crystal  symmetry  system  theory  remark  result
Hf2 Nb1 Zr1  P4/mmm  -  r2SCAN meta-GGA  -  interband part of Im ε(ω) at a photon energy of 0.5 eV 93; interband part of Im ε(ω) at a photon energy of 0.75 eV 57; interband part of Im ε(ω) at a photon energy of 1 eV 40; interband part of Im ε(ω) at a photon energy of 1.25 eV 31; interband part of Im ε(ω) at a photon energy of 1.5 eV 18; interband part of Im ε(ω) at a photon energy of 2 eV 9.8
Nb1 P1 Ru1  Pnma  conduction electrons  HSE06+SOC  -  Seebeck coefficient α for a doping density of 1e+18/cm³ at 900 K -4 μV/K; Seebeck coefficient α for a doping density of 1e+19/cm³ at 900 K -5 μV/K; Seebeck coefficient α for a doping density of 1e+20/cm³ at 900 K -5 μV/K; Seebeck coefficient α for a doping density of 1e+21/cm³ at 900 K -10 μV/K
amorphous Ta₀.₆₃Zr₀.₃₇  -  -  r2SCAN meta-GGA  a learned potential made the glass; some cells are partly ordered  mass density (ρ) 12.1 g/cm3
YIrCoSi2  I-4m2  -  LAK  -  density of states N(E) averaged over approximately EF ± 0.2 eV 0.335 states/eV per atom